DFT results

We ran DFT-r2SCAN on Ta2Ru3Pt2 in C2/m and found that its Ta 5d contribution to N(EF) in states per eV per Ta atom is 0.48, its Ru 4d contribution to N(EF) in states per eV per Ru atom is 0.80 and its Pt 5d contribution to N(EF) in states per eV per Pt atom is 0.35. We ran r2SCAN, without spin-orbit coupling, averaged at 300 K, over all directions on K6NaMg7H8F13 in Pmm2 and found that its average hole effective mass is 1.30 m_0. When Zr2Sn in P4/nmm is calculated with DFT-r2SCAN, the EFG tensor eigenvalue Vzz for Sn is -3.63 ×10²¹ V/m² and the quadrupole asymmetry parameter for tin is 0.19. We ran r2SCAN+U and HSE06 on dicobalt diphosphate in P21/c and found that its position of the strongest infrared absorption band is 1070 cm-1, its integrated intensity of the strongest infrared absorption band is 2076 km/mol, its sum of infrared (IR) band intensities is 8809 km/mol and its highest infrared-active longitudinal optical mode frequency is 1232 cm-1. When Sr2CdO3 in P-3m1 is calculated with DFT-HSE06, the calculated Eg^dir is 3.664 eV. We ran r2SCAN+U on bismuth nickel manganese oxide in P21/c and found that its minimum Mn–O interatomic distance is 1.92 angstrom, its minimum Ni–O interatomic distance is 2.05 angstrom and its minimum Bi–O interatomic distance is 2.31 angstrom. We ran HSEsol on CsRb5Te3 in Pnma and found that its calculated VBM–CBM gap is 2.55 eV. We ran optPBE-vdW on L10 NiFe in P4/mmm (+3% uniaxial strain parallel to [100]) (remark: without LO-TO splitting) and found that its ω_max(Γ) is 278 cm-1. We ran r2SCAN+rVV10 on a-As38Ge29Se33 (remark: a learned potential made the glass; its conductivities tend to be high) and found that its glass-limit thermal conductivity at room temperature from Cahill's formula is 0.38 W m⁻¹ K⁻¹, its high-temperature minimum thermal conductivity (Cahill model) is 0.39 W m⁻¹ K⁻¹, its longitudinal elastic wave speed is 2.92 km/s and its shear wave speed is 1.64 km/s. When RhGeS3 in C2/m is calculated with r2SCAN+rVV10, the m*_DOS,h is 0.71 m_0, the Nv at room temperature is 1.5e+19 cm⁻³ and the splitting of the top two valence bands is 0.65 eV. When CuAgAu4Zn2 in R-3m is calculated with DFT-r2SCAN, the interband ε2 at 3 eV is 8.8 and the interband ε2 at 5 eV is 5.0. We ran DFT-HSE06 on ZrAu2Zn in Fm-3m and found that its calculated VBM–CBM gap is 0.00 eV. When CaCoPN in P4/nmm is calculated with DFT-r2SCAN, the EFG tensor eigenvalue Vzz for Ca is 0.34 ×10²¹ V/m², the quadrupole asymmetry parameter for calcium is 0.00, the magnitude of CQ(Ca) is 0.331 MHz, the highest nuclear quadrupole resonance frequency of calcium is 0.071 MHz, the EFG tensor eigenvalue Vzz for Co is -2.49 ×10²¹ V/m² and the quadrupole asymmetry parameter for cobalt is 0.00. When the (02-21) face of barium tetragermanate in P321 is calculated with DFT-r2SCAN, the specific surface energy is 1.13 J/m2. When La2IrS in R-3m is calculated with r2SCAN+rVV10, the resistivity–mean free path product along the worst axis is 21.0 ×10⁻¹⁶ Ω m². When beta-rhenium(IV) chloride in P2/c is calculated with r2SCAN+rVV10, the vibrational free energy F_vib at T = 50 K is 35 meV atom⁻¹, the vibrational free energy F_vib at T = 100 K is 31 meV atom⁻¹, the vibrational free energy F_vib at T = 200 K is 12 meV atom⁻¹, the vibrational free energy F_vib at T = 298 K is -17 meV atom⁻¹, the vibrational free energy F_vib at T = 600 K is -148 meV atom⁻¹ and the vibrational free energy F_vib at T = 1000 K is -381 meV atom⁻¹. When Pt5SnP in P4/mmm is calculated with SCAN, the DOS within ~0.2 eV of EF is 0.319 states/eV per atom. We ran DFT-r2SCAN on GaAl2C in P-3m1 and found that its transport spin polarisation Pt (negative for minority spin) is 0.00 %, its ωp,min over all directions is 2.61 eV, its maximum plasma frequency over all directions is 6.07 eV, its resistivity–MFP product is 23.0 10⁻¹⁶ Ω m², its ρλ figure of merit along the optimum axis is 17.8 10⁻¹⁶ Ω m² and its (ρλ)_max (worst axis) is 55.1 10⁻¹⁶ Ω m². We ran DFT-r2SCAN on MgRh6Sb4 in P-6m2 and found that its interband ε2 at 3 eV is 14 and its interband ε2 at 5 eV is 7.9. We ran DFT-r2SCAN on Ca2AuN in Cmcm and found that its average atomic basin volume of calcium from Bader analysis is 13.6 Å3, its average atomic basin volume of gold from Bader analysis is 31.3 Å3 and its average atomic basin volume of nitrogen from Bader analysis is 20.2 Å3. We ran DFT-r2SCAN on Ba2RhPtGa in P4/nmm and found that its occupation n_4s per Ga atom is 1.4, its centroid of the occupied Ga 4s PDOS (EF = 0) is -6.27 eV, its occupation n_4p per Ga atom is 2.4 and its centroid of the occupied Ga 4p PDOS (EF = 0) is -2.18 eV. When K2SnCl2F2 in Pnma is calculated with r2SCAN+rVV10, the volume is 23.9 Å3/atom. We ran r2SCAN+rVV10 on C19H16O in Cc and found that its EFG tensor eigenvalue Vzz for O is -16.6 ×10²¹ V/m², its quadrupole asymmetry parameter for oxygen is 0.15, its magnitude of CQ(O) is 10.3 MHz and its highest nuclear quadrupole resonance frequency of oxygen is 3.07 MHz. We ran DFT-r2SCAN on a film with its surfaces parallel to the (0001) planes of Fe2Co3 (slab thickness ca. 8 Å, Miller indices {111} referred to the underlying cubic lattice) and found that its work function is 4.30 eV.